{"compound": "AgCdAlTe3", "space_group": "Cm", "method": "r2SCAN+rVV10 shifted to the HSE06 gap", "theoretical absorption onset relative to the band gap [eV]": 0.28, "threshold energy for direct absorption of 10 per micrometer [eV]": 2.79, "α_direct at λ = 589 nm [per μm]": 3.2, "η_max of an ideal 0.5 μm thick solar cell (direct transitions only) [%]": 26.1}
{"compound": "NaPaOS₂", "space_group": "Cmcm", "method": "r2SCAN shifted to the HSE06 gap", "theoretical absorption onset relative to the band gap [eV]": 0.00, "threshold energy for direct absorption of 10 per micrometer [eV]": 2.35, "η_max of an ideal 0.5 μm thick solar cell (direct transitions only) [%]": 23.9}
{"compound": "silver beryllium fluoride Ag₄BeF₆", "space_group": "Cc", "method": "r2SCAN shifted to the HSE06 gap", "theoretical absorption onset relative to the band gap [eV]": 0.46, "threshold energy for direct absorption of 10 per micrometer [eV]": 3.81, "α_direct at λ = 589 nm [per μm]": 0.00, "η_max of an ideal 0.5 μm thick solar cell (direct transitions only) [%]": 7.5}
{"compound": "LaPuZn₂As₂O₂", "space_group": "P4mm", "method": "r2SCAN shifted to the HSE06 gap", "theoretical absorption onset relative to the band gap [eV]": 0.19, "threshold energy for direct absorption of 10 per micrometer [eV]": 2.55, "α_direct at λ = 589 nm [per μm]": 6.2, "η_max of an ideal 0.5 μm thick solar cell (direct transitions only) [%]": 28.2}
{"compound": "cesium manganese gold sulfide Cs₂MnAuS₄", "space_group": "Amm2", "method": "r2SCAN+rVV10 shifted to the HSE06 gap", "theoretical absorption onset relative to the band gap [eV]": 0.63, "threshold energy for direct absorption of 10 per micrometer [eV]": 3.21, "α_direct at λ = 589 nm [per μm]": 0.00, "η_max of an ideal 0.5 μm thick solar cell (direct transitions only) [%]": 5.4}
{"compound": "mercury manganese technetium oxide HgMnTc₂O₈", "space_group": "P3̄m1", "method": "r2SCAN+U+rVV10 shifted to the HSE06 gap", "theoretical absorption onset relative to the band gap [eV]": 0.06, "threshold energy for direct absorption of 10 per micrometer [eV]": 2.07, "α_direct at λ = 589 nm [per μm]": 13, "η_max of an ideal 0.5 μm thick solar cell (direct transitions only) [%]": 21.3}
{"compound": "Ba4GeAs4", "space_group": "P42/nmc", "method": "r2SCAN+rVV10 shifted to the HSE06 gap", "theoretical absorption onset relative to the band gap [eV]": 0.46, "threshold energy for direct absorption of 10 per micrometer [eV]": 1.71, "α_direct at λ = 589 nm [per μm]": 18, "η_max of an ideal 0.5 μm thick solar cell (direct transitions only) [%]": 18.0}
{"compound": "Mn2GeO4", "space_group": "Imma", "method": "r2SCAN+U shifted to the HSE06 gap", "theoretical absorption onset relative to the band gap [eV]": 1.35, "threshold energy for direct absorption of 10 per micrometer [eV]": 4.33, "α_direct at λ = 589 nm [per μm]": 0.00, "η_max of an ideal 0.5 μm thick solar cell (direct transitions only) [%]": 2.5}
{"compound": "C26H26Br2CuN6O2S2", "space_group": "P-1", "method": "r2SCAN+rVV10 shifted to the HSE06 gap", "theoretical absorption onset relative to the band gap [eV]": 1.00, "threshold energy for direct absorption of 10 per micrometer [eV]": 4.91, "α_direct at λ = 589 nm [per μm]": 0.00, "η_max of an ideal 0.5 μm thick solar cell (direct transitions only) [%]": 2.3}
{"compound": "Sr₂Ag₂NiO₂Se₂", "space_group": "I4/mmm", "method": "r2SCAN shifted to the HSE06 gap", "theoretical absorption onset relative to the band gap [eV]": 0.10, "threshold energy for direct absorption of 10 per micrometer [eV]": 2.52, "α_direct at λ = 589 nm [per μm]": 3.1, "η_max of an ideal 0.5 μm thick solar cell (direct transitions only) [%]": 24.7}
{"compound": "rubidium sodium silver arsenide RbNa₂Ag₃As₂", "space_group": "R3̄m", "method": "r2SCAN+rVV10 shifted to the HSE06 gap", "theoretical absorption onset relative to the band gap [eV]": 0.02, "threshold energy for direct absorption of 10 per micrometer [eV]": 1.83, "α_direct at λ = 589 nm [per μm]": 18, "η_max of an ideal 0.5 μm thick solar cell (direct transitions only) [%]": 30.9}
{"compound": "potassium calcium actinium telluride KCa₂AcTe₄", "space_group": "P2/m", "method": "r2SCAN+rVV10 shifted to the HSE06 gap", "theoretical absorption onset relative to the band gap [eV]": 1.04, "threshold energy for direct absorption of 10 per micrometer [eV]": 3.00, "α_direct at λ = 589 nm [per μm]": 0.017, "η_max of an ideal 0.5 μm thick solar cell (direct transitions only) [%]": 5.8}
{"compound": "sodium iron rhodium oxide Na₂FeRhO₄", "space_group": "P2/m", "method": "r2SCAN+U shifted to the HSE06 gap", "theoretical absorption onset relative to the band gap [eV]": 0.02, "threshold energy for direct absorption of 10 per micrometer [eV]": 3.02, "α_direct at λ = 589 nm [per μm]": 0.00, "η_max of an ideal 0.5 μm thick solar cell (direct transitions only) [%]": 12.6}
{"compound": "silver uranium chloride Ag₃UCl₈", "space_group": "C222", "method": "r2SCAN+U shifted to the HSE06 gap", "theoretical absorption onset relative to the band gap [eV]": 0.06, "threshold energy for direct absorption of 10 per micrometer [eV]": 3.66, "α_direct at λ = 589 nm [per μm]": 0.00, "η_max of an ideal 0.5 μm thick solar cell (direct transitions only) [%]": 12.8}
{"compound": "rubidium thallium oxide Rb₃TlO₂", "space_group": "Pmmn", "method": "r2SCAN+rVV10 shifted to the HSE06 gap", "theoretical absorption onset relative to the band gap [eV]": 0.08, "threshold energy for direct absorption of 10 per micrometer [eV]": 1.76, "η_max of an ideal 0.5 μm thick solar cell (direct transitions only) [%]": 26.0}
{"compound": "Cu₂HgI₃Br", "space_group": "Cm", "method": "r2SCAN+rVV10 shifted to the HSE06 gap", "theoretical absorption onset relative to the band gap [eV]": 0.03, "threshold energy for direct absorption of 10 per micrometer [eV]": 2.47, "α_direct at λ = 589 nm [per μm]": 5.8, "η_max of an ideal 0.5 μm thick solar cell (direct transitions only) [%]": 27.8}
{"compound": "C16H12F3NO4", "space_group": "P-1", "method": "r2SCAN+rVV10 shifted to the HSE06 gap", "theoretical absorption onset relative to the band gap [eV]": 0.15, "threshold energy for direct absorption of 10 per micrometer [eV]": 2.87, "α_direct at λ = 589 nm [per μm]": 0.00, "η_max of an ideal 0.5 μm thick solar cell (direct transitions only) [%]": 6.0}
{"compound": "NiCr2O6", "space_group": "P-1", "method": "r2SCAN+U shifted to the HSE06 gap", "theoretical absorption onset relative to the band gap [eV]": 0.09, "threshold energy for direct absorption of 10 per micrometer [eV]": 3.28, "α_direct at λ = 589 nm [per μm]": 0.00, "η_max of an ideal 0.5 μm thick solar cell (direct transitions only) [%]": 9.9}
{"compound": "calcium silver fluoride CaAg₃F₆", "space_group": "Cmmm", "method": "r2SCAN shifted to the HSE06 gap", "theoretical absorption onset relative to the band gap [eV]": 0.00, "threshold energy for direct absorption of 10 per micrometer [eV]": 1.65, "η_max of an ideal 0.5 μm thick solar cell (direct transitions only) [%]": 29.1}
{"compound": "rhenium indium hydride ReIn₂H₅", "space_group": "I4mm", "method": "r2SCAN+rVV10 shifted to the HSE06 gap", "theoretical absorption onset relative to the band gap [eV]": 0.44, "threshold energy for direct absorption of 10 per micrometer [eV]": 2.65, "α_direct at λ = 589 nm [per μm]": 0.70, "η_max of an ideal 0.5 μm thick solar cell (direct transitions only) [%]": 15.0}
{"compound": "TeSe3O", "space_group": "P1", "method": "r2SCAN+rVV10 shifted to the HSE06 gap", "theoretical absorption onset relative to the band gap [eV]": 0.08, "threshold energy for direct absorption of 10 per micrometer [eV]": 2.37, "α_direct at λ = 589 nm [per μm]": 0.98, "η_max of an ideal 0.5 μm thick solar cell (direct transitions only) [%]": 19.4}
{"compound": "Mg₅TiO₄(BO₃)₂", "space_group": "Pmc2₁", "method": "r2SCAN shifted to the HSE06 gap", "theoretical absorption onset relative to the band gap [eV]": 0.60, "threshold energy for direct absorption of 10 per micrometer [eV]": 4.80, "α_direct at λ = 589 nm [per μm]": 0.00, "η_max of an ideal 0.5 μm thick solar cell (direct transitions only) [%]": 8.3}
{"compound": "KRaBiTeO₆", "space_group": "P4/nmm", "method": "r2SCAN shifted to the HSE06 gap", "theoretical absorption onset relative to the band gap [eV]": 1.28, "threshold energy for direct absorption of 10 per micrometer [eV]": 3.98, "α_direct at λ = 589 nm [per μm]": 0.00, "η_max of an ideal 0.5 μm thick solar cell (direct transitions only) [%]": 0.2}
{"compound": "HoH₂Br", "space_group": "R3̄m", "method": "r2SCAN+rVV10 shifted to the HSE06 gap", "remark": "4f levels left out", "theoretical absorption onset relative to the band gap [eV]": 0.34, "threshold energy for direct absorption of 10 per micrometer [eV]": 2.73, "α_direct at λ = 589 nm [per μm]": 0.00, "η_max of an ideal 0.5 μm thick solar cell (direct transitions only) [%]": 7.0}
{"compound": "magnesium cadmium telluride MgCd₂Te₃", "space_group": "Cc", "method": "r2SCAN+rVV10 shifted to the HSE06 gap", "theoretical absorption onset relative to the band gap [eV]": 0.03, "threshold energy for direct absorption of 10 per micrometer [eV]": 3.20, "α_direct at λ = 589 nm [per μm]": 0.00, "η_max of an ideal 0.5 μm thick solar cell (direct transitions only) [%]": 18.3}
{"compound": "sodium radium arsenide Na₃RaAs₂", "space_group": "Immm", "method": "r2SCAN+rVV10 shifted to the HSE06 gap", "theoretical absorption onset relative to the band gap [eV]": 0.09, "threshold energy for direct absorption of 10 per micrometer [eV]": 1.77, "α_direct at λ = 589 nm [per μm]": 16, "η_max of an ideal 0.5 μm thick solar cell (direct transitions only) [%]": 30.6}
{"compound": "C₈H₈Br₂N₄O₂Re", "space_group": "C2/c", "method": "r2SCAN+rVV10 shifted to the HSE06 gap", "theoretical absorption onset relative to the band gap [eV]": 0.05, "threshold energy for direct absorption of 10 per micrometer [eV]": 3.44, "α_direct at λ = 589 nm [per μm]": 0.00, "η_max of an ideal 0.5 μm thick solar cell (direct transitions only) [%]": 16.3}
{"compound": "zinc oxide ZnO", "space_group": "I4cm", "method": "r2SCAN shifted to the HSE06 gap", "theoretical absorption onset relative to the band gap [eV]": 0.04, "threshold energy for direct absorption of 10 per micrometer [eV]": 3.33, "α_direct at λ = 589 nm [per μm]": 0.00, "η_max of an ideal 0.5 μm thick solar cell (direct transitions only) [%]": 8.8}
{"compound": "rubidium praseodymium neodymium telluride Rb₃PrNd₂Te₆", "space_group": "C2/m", "method": "r2SCAN+rVV10 shifted to the HSE06 gap", "remark": "4f levels left out", "theoretical absorption onset relative to the band gap [eV]": 0.72, "threshold energy for direct absorption of 10 per micrometer [eV]": 2.76, "α_direct at λ = 589 nm [per μm]": 0.00, "η_max of an ideal 0.5 μm thick solar cell (direct transitions only) [%]": 7.0}
{"compound": "copper magnesium tin telluride Cu₂MgSnTe₄", "space_group": "Pmn2₁", "method": "r2SCAN+rVV10 shifted to the HSE06 gap", "theoretical absorption onset relative to the band gap [eV]": 0.10, "threshold energy for direct absorption of 10 per micrometer [eV]": 1.65, "α_direct at λ = 589 nm [per μm]": 17, "η_max of an ideal 0.5 μm thick solar cell (direct transitions only) [%]": 28.5}
{"compound": "lanthanum manganese iron oxide LaMnFeO₅", "space_group": "Pbam", "method": "r2SCAN+U shifted to the HSE06 gap", "theoretical absorption onset relative to the band gap [eV]": 0.94, "threshold energy for direct absorption of 10 per micrometer [eV]": 3.62, "α_direct at λ = 589 nm [per μm]": 0.00, "η_max of an ideal 0.5 μm thick solar cell (direct transitions only) [%]": 1.9}
{"compound": "CsFe2Cl6", "space_group": "C2", "method": "r2SCAN+U+rVV10 shifted to the HSE06 gap", "theoretical absorption onset relative to the band gap [eV]": 0.87, "threshold energy for direct absorption of 10 per micrometer [eV]": 3.10, "α_direct at λ = 589 nm [per μm]": 0.14, "η_max of an ideal 0.5 μm thick solar cell (direct transitions only) [%]": 9.1}